Crystal  Symmetry  Method  ΔE_hull [meV atom⁻¹]  Cohesion energy [eV per atom]  ρ_calc [g/cm³]  Formation energy per atom including spin-orbit coupling [eV per atom]
orthorhombic C₄H₁₆Br₆N₂Sn  Pnnm  r2SCAN+rVV10  61  3.53  2.81  -0.418